Computed values

Q: What does r²SCAN give for Ca₃Ni₂Sn₃ intermetallic (space group #63)?
A: The net magnetic moment is 0.00 μB/formula unit.

Task: estimate the r²SCAN result for BaZn₃O₄ (barium zinc oxide) (space group #62).
Answer: net magnetic moment 0.00 μB/formula unit

Task: estimate the rev-vdW-DF2 result for alpha-NaFeO2-type SrHfN₂ (space group #166).
Answer: net magnetic moment 0.00 μB/formula unit

Task: estimate the r2SCAN+rVV10 result for Ge₃TeSe₂ (space group #36).
Answer: net magnetic moment 0.00 μB/formula unit

Task: estimate the PBEsol result for Mn₂FePb intermetallic (space group #216) (remark: not the ground state).
Answer: net magnetic moment 7.66 μB/formula unit

Q: What does r2SCAN+rVV10 give for GaCrReO₆ (gallium chromium rhenium oxide) (space group #102)?
A: The net magnetic moment is 0.00 μB/formula unit.

Task: estimate the vdW-DF-cx result for BaPb₂Cl₆ (barium lead chloride) (space group #150).
Answer: net magnetic moment 0.00 μB/formula unit

Q: What does rMS-RPBEl give for Ba₂MgMnO₆ (barium magnesium manganese oxide) (space group #225)?
A: The net magnetic moment is 1.0 μB/formula unit.

Q: What does r²SCAN give for RuReO₆ (ruthenium rhenium oxide) (space group #148)?
A: The net magnetic moment is 0.00 μB/formula unit.

Task: estimate the PBE result for Sr₅Rh₁₂Co₂C₁₀ (strontium rhodium cobalt carbide) (space group #69).
Answer: net magnetic moment 0.00 μB/formula unit

Task: estimate the r²SCAN result for Na₈Al₆H₂Si₆O₂₇ (space group #1).
Answer: net magnetic moment 0.00 μB/formula unit

Task: estimate the r²SCAN result for quadruple perovskite YCu₃Fe₄O₁₂ (space group #204).
Answer: net magnetic moment 14.0 μB/formula unit

Q: What does r²SCAN give for Fe₆Ir₇Ga intermetallic (space group #148)?
A: The net magnetic moment is 0.00 μB/formula unit.

Q: What does r²SCAN give for RbKMoCl₄Br₂ (space group #5) (remark: another spin order may be lower)?
A: The net magnetic moment is 2.00 μB/formula unit.

Q: What does PBE give for CuCr₂S₄ (copper chromium sulfide) (space group #8)?
A: The net magnetic moment is 5.00 μB/formula unit.

Task: estimate the r2SCAN+rVV10 result for CaIn₂Te₄ (calcium indium telluride) (space group #66).
Answer: net magnetic moment 0.00 μB/formula unit

Task: estimate the PBEsol result for La₂Rh₃Ge (lanthanum rhodium germanide) (space group #166).
Answer: net magnetic moment 0.00 μB/formula unit

Task: estimate the r2SCAN+rVV10 result for Ba3ZnGa (space group Cmcm).
Answer: net magnetic moment 0.00 μB/formula unit

Q: What does PBE give for Mg₂MoO₄Br₂ (space group #38)?
A: The net magnetic moment is 0.00 μB/formula unit.

Task: estimate the r²SCAN result for PdH (space group P63/mmc).
Answer: net magnetic moment 0.00 μB/formula unit

Task: estimate the r2SCAN+SOC result for VCuO2 (space group P63/mmc) (remark: other calculations of this phase find no net moment).
Answer: net magnetic moment 1.89 μB/formula unit

Task: estimate the r2SCAN+rVV10 result for ScB₃O₆ (space group #72).
Answer: net magnetic moment 0.00 μB/formula unit

Task: estimate the HSE06+D3 result for Cd₃ZnTe₄ (cadmium zinc telluride) (space group #121).
Answer: net magnetic moment 0.00 μB/formula unit

Task: estimate the r²SCAN result for ZnWO4 (space group P2/c).
Answer: net magnetic moment 0.00 μB/formula unit